First-principles data

According to r2SCAN meta-GGA, MgPd6Te (space group P4/mmm) has a states at the Fermi level of 0.54 per eV per atom.